DFT results

formula; space group; method; result
SrNi2BiSb; P21/m; r2SCAN meta-GGA; "electron occupation of the 5s subshell per antimony atom 1.7; band center ε_5s − EF of occupied Sb states -9.93 eV; electron occupation of the 5p subshell per antimony atom 4.1; band center ε_5p − EF of occupied Sb states -3.36 eV"
SrNi4O8; R-3m; r2SCAN+U; energy separation to the next valence band of the same spin 0.13 eV